First-principles data

Ag2Ba2Rh (space group C2/m) by r²SCAN => bare conduction-electron plasma energy Ep 2.68 eV, lowest principal unscreened plasma frequency 2.29 eV, first (lowest) plasmon energy 8.27 eV, solar absorptance αs (opaque) 50 %, fraction of daylight transmitted by a 10-nm-thick film 33 %, spectral width of the indefinite-permittivity range 0.00 eV
AsCuGa2Se2 (space group I-4m2) by HSE06+SOC => intrinsic σ/τ along the a axis at 600 K 0.0010 ×10¹⁸ per Ω m s, intrinsic σ/τ along the a axis at 900 K 0.030 ×10¹⁸ per Ω m s, undoped conductivity σ along lattice vector c divided by scattering time τ at 600 K 0.00094 ×10¹⁸ per Ω m s, undoped conductivity σ along lattice vector c divided by scattering time τ at 900 K 0.027 ×10¹⁸ per Ω m s
Li(H2SeO3)(HSeO3) (space group Pc) by r²SCAN => highest polar longitudinal optical phonon frequency 3276 cm^-1
PaNpO6 (space group I4/mmm) by r2SCAN shifted to the HSE06 gap+SOC => computed blueshift of the absorption onset from the bandgap 0.59 eV, threshold energy for direct absorption of 10 per micrometer 4.15 eV, optical absorption coefficient for vertical transitions at a wavelength of 589 nm 0.00 per μm, ideal solar cell efficiency for a 0.5 μm thick absorber with direct absorption only 7.3 %
MgPd4Ta (space group C2/m) by r²SCAN => Vzz(Mg) 0.89 ×10²¹ V/m², EFG asymmetry parameter η at the Mg site 0.87, Mg quadrupolar coupling constant CQ (absolute value) 4.28 MHz, highest Mg NQR frequency 1.16 MHz, Vzz(Ta) -3.13 ×10²¹ V/m², EFG asymmetry parameter η at the Ta site 0.08
(VxIn1−x)2O3 (x = 0.375) (space group C2/c), statistically disordered mixed crystal by r2SCAN+U => site-averaged size of the atomic-sphere spin moment on vanadium 1.52 μ_B
C8H9CuF8N4Sb (space group P4/nmm) by HSE06 => computed band gap 3.67 eV
Fe5Pt3 (space group Cmmm) by r²SCAN => log-log slope of magnetic moment versus volume 0.39, bulk modulus (K) 203 GPa
As2Cs3K3 (space group R-3m) by MACE-MPA-0 (machine-learned potential) => atomic volume 53.2 Å3/atom
Fe7Al12 (space group P-1) by r2SCAN+DMFT at 600 K with a fixed double counting => magnetic-ion contribution to the states at the poorer edge of the DMFT gap (0 if there is no gap or a wide band sets it) 0.00 %, average long-lived magnetic moment of the Fe atoms from DMFT 0.65 μ_B
MgTi2VO6 (space group R3) by r2SCAN+U => K0 186 GPa
AgMg6Ni2 (space group Immm) by r²SCAN => reflectance at a wavelength of 450 nm 70 %, reflectance at a wavelength of 550 nm 68 %, reflectance at a wavelength of 633 nm 70 %, reflectance at a wavelength of 650 nm 70 %